Task: estimate the r²SCAN result for CuScS2 in P1, no. 1.
Answer: magnetic moment 0.00 μB/formula unit

Task: estimate the r2SCAN+rVV10 result for Fe3TaSe5 in P21, no. 4.
Answer: magnetic moment 0.00 μB/formula unit

Task: estimate the r2SCAN+rVV10 result for RbTaOCl4 in P2/c.
Answer: magnetic moment 0.00 μB/formula unit

Q: What does r²SCAN give for orthorhombic La-4310 in Cmce, no. 64 (remark: the magnetic order is undecided)?
A: The magnetic moment is 4.00 μB/formula unit.

Q: What does r²SCAN give for Ba3InO in Imma, no. 74 (remark: the magnetic order is undecided)?
A: The magnetic moment is 0.8 μB/formula unit.

Task: estimate the r2SCAN+rVV10 result for Te7O6F30 in P-1, no. 2.
Answer: magnetic moment 0.00 μB/formula unit

Q: What does LDA give for RhNi in R-3m, no. 166?
A: The magnetic moment is 0.2 μB/formula unit.

Q: What does r²SCAN give for Mg4Ti2O5N in P-3m1, no. 164?
A: The magnetic moment is 0.00 μB/formula unit.